Computed values

Task: estimate the DFT (r2SCAN) result for Y2RhSbO7 (Imma).
Answer: dE_g/dP 18.4 meV/GPa, computed hydrostatic deformation potential of the gap (dE_g/dlnV) -3.60 eV, computed hydrostatic deformation potential of the lowest direct gap (dE/d ln V) -2.33 eV and bulk modulus under hydrostatic loading 195 GPa

Q: What does r2SCAN+rVV10 give for C4H8CuO6 (P-1)?
A: The dE_g/dP is -5.9 meV/GPa, the computed hydrostatic deformation potential of the gap (dE_g/dlnV) is 0.12 eV, the computed hydrostatic deformation potential of the lowest direct gap (dE/d ln V) is 0.13 eV, the normalized volume derivative of the magnetic moment, (V/M)(dM/dV) is 0.01 and the bulk modulus under hydrostatic loading is 21.1 GPa.